Simulation summary

- Ge3InP in Imm2, orthorhombic: r²SCAN+rVV10 ΔHf -0.10 eV per atom
- Ta3W5 in Im-3m: r²SCAN+D3(BJ)-ATM+SOC density of states N(E) averaged over approximately EF ± 0.4 eV 0.537 states/eV per atom, enthalpy of mixing ΔH_mix with respect to pure Im-3m tungsten and Im-3m tantalum -104.3 meV/atom
- Ba3CuO9Ta2 in C2/m, monoclinic: r²SCAN+U ΔHf -3.06 eV per atom
- CuY2Zn7 in P-4m2, tetragonal: r2SCAN maximum ρλ over the transport axes 13.3 ×10⁻¹⁶ Ω m²
- C20H20N6NiO10 in P-1, triclinic: r²SCAN+rVV10 C11 37.0 GPa, C12 16.6 GPa, C13 22.8 GPa, C22 27.3 GPa, C23 14.8 GPa, C33 43.2 GPa
- BiNa2Rb in Pmmn, orthorhombic: r²SCAN+rVV10 shifted to the HSE06 gap refractive index extrapolated to infinite wavelength 3.03, high-frequency dielectric constant ε∞ 9.15, real part of the complex refractive index at 589 nm 3.48, long-wavelength birefringence 0.236, Δn(589 nm) 0.416, direct absorption edge (α = 1 μm⁻¹) 0.57 eV
- AuSe6Ta2 in C2/m, monoclinic: r²SCAN+rVV10 reflectivity at 450 nm 38 %, reflectivity at 550 nm 37 %, reflectivity at 633 nm 36 %, reflectivity at 650 nm 35 %
- O7Sr2Ta2 in Cmcm, orthorhombic: r2SCAN number of 5d electrons per tantalum atom in filled states 2.4, centroid of the occupied Ta 5d PDOS (E_VBM = 0) -3.59 eV, number of 2p electrons per oxygen atom in filled states 5.0, centroid of the occupied O 2p PDOS (E_VBM = 0) -2.16 eV
- AgO6TeV in P-31c, trigonal: GW (G₀W₀@HSE06) quasiparticle renormalization factor Z at the VBM 0.72, Z_CBM 0.73
- Ba2Hf2O7Sr in I4/mmm, tetragonal: r2SCAN (remark: without LO-TO splitting) highest Γ-point phonon frequency 741 cm^-1
- FO2YZn in R3m, rhombohedral: evGW0 from r²SCAN evGW0 direct band gap 6.50 eV
- CsCuSe in Cmcm, orthorhombic, uniaxially strained by +2.4% along [100]: r²SCAN+D4 lowest ω_opt(Γ) (< 0 if imaginary) 20.98 cm^-1, relative permittivity εr (electronic contribution, averaged over directions) 4.076, orientationally averaged refractive index in the long-wavelength limit 2.019
- BaBiPd in P6_3/mmc, hexagonal: r²SCAN+rVV10 abs. cross section per particle volume (small sphere in water, 400–700 nm) 26 μm²/μm³, abs. cross section per particle volume (small sphere in water, 700–1350 nm) 7.4 μm²/μm³
- Mn3Nb/amorphous HfO2 interface: r2SCAN (remark: a learned potential made the glass; this method failed a lab check: effective work function on HfO₂) WF_eff 3.864 eV
- IrSe2 in Pnma, orthorhombic, CB electrons: r²SCAN + SOC (remark: The undoped crystal's own electrons and holes change the coefficient by 10 μV/K or more up to 10²¹ per cm³ at 300 K, up to 10²¹ at 600 K and up to 10²¹ at 900 K, and the second set's often at heavier doping and lower temperature too. Those values, of which some even have their sign reversed, hang on the overlap, and on giving electrons and holes the same relaxation time. r2SCAN can close a real gap. HSE06 gives these bands no gap) Seebeck coefficient at 300 K and a carrier concentration of 1e+18 cm⁻³ 18 uV/K, Seebeck coefficient at 300 K and a carrier concentration of 1e+19 cm⁻³ 18 uV/K, Seebeck coefficient at 300 K and a carrier concentration of 1e+20 cm⁻³ 15 uV/K, Seebeck coefficient at 300 K and a carrier concentration of 1e+21 cm⁻³ -19 uV/K
- Cs2Zr(IO3)6 in R-3, Zr 3d5/2 core level: HSE06 binding energy relative to the valence band maximum 178.72 eV